Within r2SCAN meta-GGA, La2Cu2P3(001) surface in C2/m (La termination above P) is found to have a work function of 2.72 eV.

Within r2SCAN meta-GGA, SrSbF7 in P-1 (for T = 300 K) is found to have a frequency below which heat is carried (50%) of 35 cm-1 and a frequency below which heat is carried (90%) of 180 cm-1.

Na3BrCl2 in P-3m1 was studied in r2SCAN + spin-orbit coupling, where its valence spin splitting equals 0.00 meV, its valence spin splitting coefficient α equals 0.00 eV Å, its conduction spin splitting equals 0.00 meV and its conduction spin splitting coefficient α equals 0.00 eV Å.

Within r2SCAN+rVV10, Cs2MnP2Se6 in P2_1/c is found to have an energy above hull of 0.0 meV/atom, a cohesive energy of 3.40 eV/atom and a density of 4.34 g/cm³.